Task: estimate the r²SCAN+rVV10 result for WMoSe4 [P-3m1] (at 600 K).
Answer: lattice thermal conductivity along the a axis 26 W/m-K, κ<sub>lat</sub> (b axis) 26 W/m-K and lattice part of the thermal conductivity along c 0.73 W/m-K

Task: estimate the r²SCAN result for Cu<sub>2</sub>O<sub>5</sub>Y<sub>2</sub> [Pnma] (at T = 600 K).
Answer: lattice thermal conductivity along the a axis 3.3 W/m-K, κ<sub>lat</sub> (b axis) 3.5 W/m-K and lattice part of the thermal conductivity along c 3.3 W/m-K

Task: estimate the r²SCAN+rVV10 result for AsSbSnZn [I2<sub>1</sub>2<sub>1</sub>2<sub>1</sub>] (at T = 300 K).
Answer: lattice thermal conductivity 11 W/m-K, isotopically pure κ<sub>ph</sub> 12 W/m-K, phonon thermal conductivity for a grain size of 100 nm 4.9 W/m-K, phonon thermal diffusivity D<sub>ph</sub> 8.0 mm²/s, C<sub>V</sub> 1.42 MJ/(m³ K) and heat-capacity-weighted anharmonic linewidth-to-frequency ratio in percent 1.0

Q: What does r²SCAN give for 2H-GaP (at T = 300 K)?
A: The lattice thermal conductivity is 110 W/m-K, the isotopically pure κ<sub>ph</sub> is 120 W/m-K, the phonon thermal conductivity for a grain size of 100 nm is 21 W/m-K, the phonon thermal diffusivity D<sub>ph</sub> is 61 mm²/s, the C<sub>V</sub> is 1.78 MJ/(m³ K) and the heat-capacity-weighted anharmonic linewidth-to-frequency ratio in percent is 0.58.
Experimentally, GaP (F-43m) has a thermal conductivity of 110 W/(m K) (300 K).

Q: What does r²SCAN+U give for Mn<sub>2</sub>O<sub>8</sub>P<sub>2</sub>Sr [R-3] (at T = 300 K)?
A: The lattice thermal conductivity is 1.5 W/m-K, the isotopically pure κ<sub>ph</sub> is 1.5 W/m-K, the phonon thermal conductivity for a grain size of 100 nm is 1.4 W/m-K, the phonon thermal diffusivity D<sub>ph</sub> is 0.61 mm²/s, the C<sub>V</sub> is 2.46 MJ/(m³ K) and the heat-capacity-weighted anharmonic linewidth-to-frequency ratio in percent is 4.8.

Q: What does r²SCAN give for O<sub>3</sub>YZr [C2] (at T = 300 K)?
A: The lattice thermal conductivity along the a axis is 2.9 W/m-K, the κ<sub>lat</sub> (b axis) is 2.6 W/m-K and the lattice part of the thermal conductivity along c is 2.7 W/m-K.

Q: What does r²SCAN give for rhombohedral B<sub>2</sub>Mo (at T = 600 K) (remark: metallic, and in good metals electrons carry most of the heat; by r2SCAN, their part is 74 W/(m K) at 300 K; the lattice part leaves out scattering by electrons, so may be too high)?
A: The lattice thermal conductivity is 33 W/m-K, the isotopically pure κ<sub>ph</sub> is 39 W/m-K, the phonon thermal conductivity for a grain size of 100 nm is 17 W/m-K, the phonon thermal diffusivity D<sub>ph</sub> is 8.2 mm²/s, the C<sub>V</sub> is 3.98 MJ/(m³ K) and the heat-capacity-weighted anharmonic linewidth-to-frequency ratio in percent is 0.84.

Q: What does r²SCAN+U give for AlIn<sub>2</sub>O<sub>6</sub>V [R3] (at T = 600 K)?
A: The lattice thermal conductivity is 4.1 W/m-K, the isotopically pure κ<sub>ph</sub> is 4.1 W/m-K, the phonon thermal conductivity for a grain size of 100 nm is 3.2 W/m-K, the phonon thermal diffusivity D<sub>ph</sub> is 1.2 mm²/s, the C<sub>V</sub> is 3.56 MJ/(m³ K) and the heat-capacity-weighted anharmonic linewidth-to-frequency ratio in percent is 4.4.

Q: What does r²SCAN give for calcium ferrite-type MgAl2O4 [Pnma] (at 600 K)?
A: The lattice thermal conductivity is 5.3 W/m-K, the isotopically pure κ<sub>ph</sub> is 5.3 W/m-K, the phonon thermal conductivity for a grain size of 100 nm is 4.9 W/m-K, the phonon thermal diffusivity D<sub>ph</sub> is 1.2 mm²/s, the C<sub>V</sub> is 4.33 MJ/(m³ K) and the heat-capacity-weighted anharmonic linewidth-to-frequency ratio in percent is 4.1.

Task: estimate the r²SCAN+U+rVV10 result for MoO<sub>2</sub> [R3m] (at T = 600 K).
Answer: lattice thermal conductivity along the a axis 87 W/m-K, κ<sub>lat</sub> (b axis) 87 W/m-K and lattice part of the thermal conductivity along c 2.3 W/m-K

Task: estimate the r²SCAN result for F<sub>5</sub>O<sub>2</sub>Sc<sub>3</sub> [Pnma] (at T = 300 K).
Answer: lattice thermal conductivity 4.4 W/m-K, isotopically pure κ<sub>ph</sub> 4.5 W/m-K, phonon thermal conductivity for a grain size of 100 nm 3.8 W/m-K, phonon thermal diffusivity D<sub>ph</sub> 1.4 mm²/s, C<sub>V</sub> 3.09 MJ/(m³ K) and heat-capacity-weighted anharmonic linewidth-to-frequency ratio in percent 2.2

Task: estimate the r²SCAN result for AgBiIn<sub>4</sub>S<sub>8</sub> [R3m] (at T = 300 K).
Answer: lattice thermal conductivity 1.7 W/m-K, isotopically pure κ<sub>ph</sub> 1.7 W/m-K, phonon thermal conductivity for a grain size of 100 nm 1.1 W/m-K, phonon thermal diffusivity D<sub>ph</sub> 1.0 mm²/s, C<sub>V</sub> 1.61 MJ/(m³ K) and heat-capacity-weighted anharmonic linewidth-to-frequency ratio in percent 3.9

Task: estimate the r²SCAN result for KZnBe$_3$F$_9$ (potassium zinc beryllium fluoride) [#188] (calculated at 300 K).
Answer: lattice thermal conductivity along the a axis 1.2 W/m-K, κ<sub>lat</sub> (b axis) 1.2 W/m-K and lattice part of the thermal conductivity along c 1.6 W/m-K

Q: What does r²SCAN give for Lu<sub>2</sub>O<sub>4</sub> [C2/m] (at T = 600 K)?
A: The lattice thermal conductivity is 9.2 W/m-K, the isotopically pure κ<sub>ph</sub> is 9.2 W/m-K, the phonon thermal conductivity for a grain size of 100 nm is 6.4 W/m-K, the phonon thermal diffusivity D<sub>ph</sub> is 2.9 mm²/s, the C<sub>V</sub> is 3.19 MJ/(m³ K) and the heat-capacity-weighted anharmonic linewidth-to-frequency ratio in percent is 2.7.

Q: What does r²SCAN give for BBe<sub>2</sub>F<sub>2</sub>KO<sub>3</sub> [R32] (at T = 300 K)?
A: The lattice thermal conductivity along the a axis is 4.2 W/m-K, the κ<sub>lat</sub> (b axis) is 4.2 W/m-K and the lattice part of the thermal conductivity along c is 1.1 W/m-K.
In the lab, it shows a thermal conductivity of 2.5 W/(m K) (single crystal).

Task: estimate the r²SCAN result for As<sub>2</sub>O<sub>9</sub>Zr<sub>2</sub> [C2/m] (at T = 600 K).
Answer: lattice thermal conductivity 1.8 W/m-K, isotopically pure κ<sub>ph</sub> 1.8 W/m-K, phonon thermal conductivity for a grain size of 100 nm 1.7 W/m-K, phonon thermal diffusivity D<sub>ph</sub> 0.70 mm²/s, C<sub>V</sub> 2.61 MJ/(m³ K) and heat-capacity-weighted anharmonic linewidth-to-frequency ratio in percent 6.1

Q: What does r²SCAN give for α-O<sub>6</sub>P<sub>2</sub>Zn (at T = 600 K)?
A: The lattice thermal conductivity along the a axis is 1.7 W/m-K, the κ<sub>lat</sub> (b axis) is 1.5 W/m-K and the lattice part of the thermal conductivity along c is 4.5 W/m-K.

Q: What does r²SCAN give for Ba3MgTa2O9 [P-3m1] (at 300 K)?
A: The lattice thermal conductivity is 6.1 W/m-K, the isotopically pure κ<sub>ph</sub> is 6.1 W/m-K, the phonon thermal conductivity for a grain size of 100 nm is 4.3 W/m-K, the phonon thermal diffusivity D<sub>ph</sub> is 2.5 mm²/s, the C<sub>V</sub> is 2.44 MJ/(m³ K) and the heat-capacity-weighted anharmonic linewidth-to-frequency ratio in percent is 1.6.

Q: What does r²SCAN give for CrGaSe<sub>3</sub> [Pnma] (at T = 300 K)?
A: The lattice thermal conductivity along the a axis is 5.2 W/m-K, the κ<sub>lat</sub> (b axis) is 19 W/m-K and the lattice part of the thermal conductivity along c is 5.8 W/m-K.

Q: What does r²SCAN+U give for trirutile CoO<sub>6</sub>Ta<sub>2</sub> (at T = 300 K)?
A: The lattice thermal conductivity is 6.2 W/m-K, the isotopically pure κ<sub>ph</sub> is 6.2 W/m-K, the phonon thermal conductivity for a grain size of 100 nm is 4.5 W/m-K, the phonon thermal diffusivity D<sub>ph</sub> is 2.2 mm²/s, the C<sub>V</sub> is 2.75 MJ/(m³ K) and the heat-capacity-weighted anharmonic linewidth-to-frequency ratio in percent is 3.1.

Q: What does r²SCAN give for Cu<sub>2</sub>Mg<sub>7</sub>O<sub>9</sub> [P-1] (at T = 600 K)?
A: The lattice thermal conductivity along the a axis is 6.6 W/m-K, the κ<sub>lat</sub> (b axis) is 5.4 W/m-K and the lattice part of the thermal conductivity along c is 5.8 W/m-K.

Q: What does r²SCAN give for double perovskite Ca<sub>2</sub>InO<sub>6</sub>Sb (at T = 600 K)?
A: The lattice thermal conductivity is 2.7 W/m-K, the isotopically pure κ<sub>ph</sub> is 2.7 W/m-K, the phonon thermal conductivity for a grain size of 100 nm is 2.3 W/m-K, the phonon thermal diffusivity D<sub>ph</sub> is 0.87 mm²/s, the C<sub>V</sub> is 3.10 MJ/(m³ K) and the heat-capacity-weighted anharmonic linewidth-to-frequency ratio in percent is 5.7.

Task: estimate the r²SCAN+rVV10 result for Ba<sub>2</sub>Bi<sub>2</sub>Mn<sub>2</sub>O [P6<sub>3</sub>/mmc] (at T = 300 K).
Answer: lattice thermal conductivity along the a axis 3.7 W/m-K, κ<sub>lat</sub> (b axis) 3.7 W/m-K and lattice part of the thermal conductivity along c 3.0 W/m-K

Q: What does r²SCAN+rVV10 give for CrS<sub>6</sub>Sb<sub>2</sub> [C2/m] (at T = 600 K) (remark: metallic, and in good metals electrons carry most of the heat; the lattice part leaves out scattering by electrons, so may be too high)?
A: The lattice thermal conductivity is 3.3 W/m-K, the isotopically pure κ<sub>ph</sub> is 3.4 W/m-K, the phonon thermal conductivity for a grain size of 100 nm is 2.4 W/m-K, the phonon thermal diffusivity D<sub>ph</sub> is 1.8 mm²/s, the C<sub>V</sub> is 1.85 MJ/(m³ K) and the heat-capacity-weighted anharmonic linewidth-to-frequency ratio in percent is 3.7.